Calculated properties

Q: What does DFT (r2SCAN) give for a nanosheet of ordered HfS<sub>0.5</sub>Se<sub>1.5</sub>?
A: The unit-cell edge length a is 3.742 Å, the unit cell dimension b is 6.479 Å and the distance between the outermost atomic planes is 3.147 Å.

Task: estimate the TPSSh result for Na2LaYSe4 (P2/m).
Answer: calculated E<sub>gap</sub> 2.67 eV

Q: What does DFT (r2SCAN) give for Al<sub>2</sub>O<sub>7</sub>Sb<sub>2</sub>Sr (R32) (temp. 300 K)?
A: The κ<sub>L</sub> ∥ a (within one 100 nm grain) is 3.0 W/m·K, the phonon thermal conductivity in the b direction inside one 100 nm grain is 3.0 W/m·K and the lattice contribution to the thermal conductivity along c within one grain of size 100 nm is 2.2 W/m·K.

Task: estimate the HSE12 result for NbGe<sub>2</sub> (niobium germanide) (Pnma).
Answer: volume 16.7 A^3/atom

Task: estimate the MACE-MPA-0 (machine-learned potential) result for a neutral Mn-on-Ir antisite (MnIr) in Mn<sub>2</sub>IrAl intermetallic (F-43m) (32-atom host supercell, chemical potentials taken from the elemental phases).
Answer: energy of formation 0.87 eV

Task: estimate the DFT (r2SCAN) result for ScAgZn intermetallic (P6<sub>3</sub>/mmc).
Answer: plasma energy 4.46 eV, v<sub>F</sub>,rms 5.23 ×10⁵ m/s, ρ·λ 13.9 ×10⁻¹⁶ Ω m², minimum unscreened plasma frequency 3.99 eV, ω<sub>p</sub>,max 5.26 eV and ρ<sub>0λ</sub> along the best axis 10.2 ×10⁻¹⁶ Ω m²

Q: What does r2SCAN+rVV10 give for a (001)-oriented surface of GaN<sub>5</sub>O<sub>14</sub> (C2)?
A: The surface formation energy is 0.24 J/m2.

Task: estimate the DFT (r2SCAN) result for Ca2MgPt3Al4 (P-4m2) (remark: metallic, and in good metals electrons carry most of the heat).
Answer: bulk modulus divided by modulus of rigidity 4.08, longitudinal acoustic velocity 4.27 km/s, transverse elastic wave velocity v<sub>t</sub> 1.83 km/s, Debye sound velocity v<sub>D</sub> 2.07 km/s, Debye characteristic temperature 230 K and minimum phonon thermal conductivity 0.61 W/m·K

Task: estimate the DFT (r2SCAN) result for Zr3Pt12Al (P4/mmm).
Answer: heat of formation -1.02 eV per atom

Q: What does r2SCAN with HSE06 band edges give for the MoNi<sub>4</sub>/Si(111) interface (remark: this method failed its lab check)?
A: The n-type Schottky barrier height is 0.55 eV and the p-type Schottky barrier height is 0.57 eV.

Q: What does DFT (r2SCAN) give for Ba<sub>2</sub>Sr<sub>3</sub>In<sub>4</sub> intermetallic (P-3m1)?
A: The ε<sub>2</sub> at 3 eV excluding the intraband (Drude) term is 6.5 and the ε<sub>2</sub> at 5 eV excluding the intraband (Drude) term is 3.6.

Task: estimate the r2SCAN+rVV10 result for Sr5Sb3 (P63/mcm).
Answer: shear modulus of elasticity 23 GPa and E 56 GPa